Calculated properties

We ran DFT (r2SCAN) on Hf5Ir4Mo (P4/mmm) and found that its conventional cell volume (10 atoms) is 175.2 Å³.
When CuMoTiZr (F-43m) is calculated with DFT-LDA, the unit cell volume (16 atoms) is 248.3 Å³.
When N3Y4Zn (P63/mmc) is calculated with DFT (r2SCAN), the unit-cell volume (Z = 2) is 274.7 Å³ and the volume per atom is 17.17 Å³.
When Ba3BiZr2O9 (P-3m1) is calculated with DFT (r2SCAN), the conventional cell volume (Z = 1) is 232.7 Å³.
We ran DFT (PBE) on MoSnSe4 (Imma) and found that its unit cell volume is 642.2 Å³ and its number of formula units Z is 4.
We ran r²SCAN+rVV10 on AlCu2 (Cmmm) and found that its conventional cell volume is 147.0 Å³ and its number of atoms in the cell is 12.
We ran DFT (PBE) on A15 Ta3Si (Pm-3n) and found that its unit cell volume (8 atoms) is 134.7 Å³ and its volume per atom is 16.84 Å³.
When HgK2O2 (I4/mmm) is calculated with DFT-LDA, the unit cell volume is 196.5 Å³, the number of formula units Z is 2 and the volume per atom is 19.65 Å³.
We ran DFT (PBEsol) on Ga2Al2Sb3As (P3m1) and found that its unit cell volume is 218.0 Å³ and its number of formula units Z is 1.
When C2H7N3O2 (P-1) is calculated with PET-OMat-S+D3(BJ) (machine-learned potential), the volume of the unit cell is 221.4 Å³ and the number of formula units Z is 2.
When AgCl3FeI (P1) is calculated with DFT (PBEsol), the unit-cell volume is 180.3 Å³ and the number of formula units Z is 1.
When Bi4Co6Li (P-6m2) is calculated with DFT (PBEsol) (remark: doubtful), the unit-cell volume is 188.0 Å³ and the number of atoms in the cell is 11.
We ran PET-OMat-S (machine-learned potential) on lutetium niobate (LuNbO4) (P-4m2) and found that its cell volume V (6 atoms) is 68.50 Å³.
We ran DFT (r2SCAN) on TbTiGe (I4/mmm) and found that its unit cell volume (12 atoms) is 254.8 Å³ and its volume per atom is 21.23 Å³.
When cotunnite PbCl2 (Pnma) is calculated with DFT (r2SCAN), the conventional cell volume (12 atoms) is 325.7 Å³.
When La3LuNa4O4 (I4mm) is calculated with r²SCAN+D3(BJ), the unit cell volume (Z = 2) is 648.8 Å³.